{"formula": "Lu2O2S", "sg": "P-3m1", "xc": "r²SCAN", "cell volume V [Å³]": 76.79, "number of atoms in the cell": 5}
{"formula": "NiRhCo4", "sg": "P-6m2", "xc": "HSEsol", "unit cell volume [Å³]": 71.12, "number of formula units Z": 1, "volume per atom [Å³]": 11.85}
{"formula": "BaMg2AgGa", "sg": "I4mm", "xc": "r²SCAN+D3(BJ)-ATM", "volume of the conventional unit cell (Z = 2) [Å³]": 258.0}
{"formula": "MoRu4Nb", "sg": "P-6m2", "xc": "rMS-RPBEl", "cell volume V [Å³]": 87.77, "number of atoms in the cell": 6, "volume per atom [Å³]": 14.63}
{"formula": "infinite-layer CuSrO2", "sg": "P4/mmm", "xc": "r²SCAN", "conventional cell volume (4 atoms) [Å³]": 52.91}
{"formula": "NbBiSe4", "sg": "Cmmm", "xc": "PET-MAD-S 1.6 (machine-learned potential)", "unit cell volume [Å³]": 337.9, "number of formula units Z": 2}
{"formula": "ScLiF4", "sg": "R-3m", "xc": "GGA-PBE", "conventional cell volume (hexagonal axes) [Å³]": 206.7, "number of formula units Z": 3}
{"formula": "AuHgTe2", "sg": "C2/m", "xc": "r²SCAN+rVV10", "cell volume (Z = 2) [Å³]": 218.2}
{"formula": "Ni2PtSc3", "sg": "P4/mmm", "xc": "GGA-PBEsol", "unit-cell volume [Å³]": 95.67, "number of formula units Z": 1, "volume per atom [Å³]": 15.94}
{"formula": "Mg5Eu", "sg": "F-43m", "xc": "GGA-PBEsol", "volume of the conventional unit cell (Z = 4) [Å³]": 615.2}
{"formula": "SnHfO4", "sg": "P-4m2", "xc": "r²SCAN", "unit cell volume (6 atoms) [Å³]": 67.06, "volume per atom [Å³]": 11.18}
{"formula": "PtRh2Ru3", "sg": "P3m1", "xc": "SevenNet-l3i5 (machine-learned potential)", "unit cell volume [Å³]": 86.27, "number of formula units Z": 1}
{"formula": "GaInSeTe", "sg": "Cm", "xc": "PBE+D3(BJ)", "cell volume V (16 atoms) [Å³]": 471.4}
{"formula": "GaNiAuBa", "sg": "R3m", "xc": "HSE", "conventional cell volume (hexagonal axes, 12 atoms) [Å³]": 288.3}
{"formula": "InCuTi", "sg": "P63/mmc", "xc": "HSEsol", "volume of the unit cell (6 atoms) [Å³]": 96.67}
{"formula": "AlBPN", "sg": "P3m1", "xc": "HSE", "volume of the conventional unit cell (Z = 1) [Å³]": 45.64, "volume per atom [Å³]": 11.41}
{"formula": "NaAl2O6P", "sg": "C2/c", "xc": "r²SCAN", "unit-cell volume [Å³]": 461.6, "number of formula units Z": 4}
{"formula": "W4Ti3", "sg": "Fmm2", "xc": "PET-OMat-S (machine-learned potential)", "cell volume V [Å³]": 458.8, "number of formula units Z": 4}
{"formula": "AuF", "sg": "Cmcm", "xc": "r²SCAN", "unit cell volume (Z = 4) [Å³]": 121.9}
{"formula": "GeBiSbSe4", "sg": "I-4m2", "xc": "GGA-PBEsol", "conventional cell volume [Å³]": 367.7, "number of atoms in the cell": 14}
{"formula": "Na2RbCs3As2", "sg": "P3m1", "xc": "SG4", "volume of the conventional unit cell [Å³]": 306.9, "number of formula units Z": 1, "volume per atom [Å³]": 38.36}
{"formula": "Lu2Rh3Cd", "sg": "P-3m1", "xc": "r²SCAN", "cell volume V [Å³]": 105.4, "number of atoms in the cell": 6}
{"formula": "4H-SnS2", "xc": "PBE+D3", "unit-cell volume [Å³]": 139.6, "number of formula units Z": 2}
{"formula": "Mg2PbI6", "sg": "P-31m", "xc": "r²SCAN+rVV10", "volume of the unit cell (9 atoms) [Å³]": 337.1}